Computed values

Calculations on cubic ordered Si$_{0.75}$Sn$_{0.25}$ (Pm-3m, #221) with TPSS yield an average Fermi velocity of 10.81 10⁵ m/s.
Calculations on LuSi (Cmcm) (on the lattice of HfSi) with MS-B86bl (remark: doubtful) yield an average Fermi velocity of 4.323 10⁵ m/s.
With BEEF-vdW, we obtain for monoclinic MoAu (P2$_1$/m, #11) an average Fermi velocity of 5.713 10⁵ m/s.
Calculations on tetragonal Y$_2$PdAg (P4/mmm, #123) ((110) in-plane biaxial strain of +2%) with PBEsol (remark: doubtful) yield an average Fermi velocity of 4.664 10⁵ m/s and an energy difference ΔE with respect to the unstrained lattice of 6.387 meV/atom.